R-3m NaHoS2(10-14) on I-42d CuInSe2(110) by r2SCAN+rVV10 -> ideal work of separation 0.569 J/m^2, shortest interfacial contact distance 2.31 Å, interfacial dipole energy -1.17 eV
Li2SiSO6 (R3, #146) by DFT-r2SCAN -> computed minimum direct band gap 5.789 eV
BaSr3O4 (Pm-3m, #221) by DFT-r2SCAN (remark: without LO-TO splitting) -> highest phonon wavenumber at q = 0 (without LO–TO splitting) 304 cm⁻¹
lutetium orthotantalate (I4_1/a, #88), (112) face, outermost layer O, subsurface 2 O, from the bulk band edges by DFT-r2SCAN -> surface electron affinity (EA) 3.08 eV